Simulation summary

| Formula | Theory | Result |
|---|---|---|
| cinnabar (HgS) | r²SCAN+rVV10 | unit cell volume 142.9 Å³; number of formula units Z 3 |
| wurtzite SiGe | GFN1-xTB (tight binding) | cell volume 92.63 Å³; number of formula units Z 2; volume per atom 23.16 Å³ |